DFT results

HgTi₃S₄ (P2, #3) by r²SCAN -> site magnetic moment (max.) 0.87 Bohr magnetons, saturation magnetization 0.02 T, abs((N_↑ − N_↓)/(N_↑ + N_↓)) at EF 4 %
RbBaBiInO₆ (F-43m, #216) by r²SCAN -> site magnetic moment (max.) 0.17 Bohr magnetons, saturation magnetization 0.08 T, abs((N_↑ − N_↓)/(N_↑ + N_↓)) at EF 100 %, energy advantage of parallel spin alignment over the best alternative arrangement 10 meV per magnetic atom